r2SCAN meta-GGA predicts that monoclinic BaFeN<sub>3</sub> (C2/m) has a modulus of elasticity in shear of 14.3 GPa, a Young's modulus of 38.8 GPa, a Poisson ratio of 0.36, a density ρ of 4.15 g/cc, a hydrostatic bulk modulus of 40.8 GPa and an A^U of 3.4. r2SCAN meta-GGA predicts that orthorhombic GeF<sub>2</sub> (P2<sub>1</sub>2<sub>1</sub>2<sub>1</sub>) has a modulus of elasticity in shear of 7 GPa and a Young's modulus of 17 GPa. r2SCAN meta-GGA predicts that orthorhombic V<sub>5</sub>B<sub>6</sub> (Cmmm) has a modulus of elasticity in shear of 249 GPa and a Young's modulus of 582 GPa. r2SCAN meta-GGA gives monoclinic KVOF<sub>4</sub> (P2<sub>1</sub>/c) a modulus of elasticity in shear of 11.1 GPa, a Young's modulus of 28.3 GPa, a Poisson ratio of 0.28, a density ρ of 3.00 g/cc, a hydrostatic bulk modulus of 20.7 GPa and an A^U of 0.79.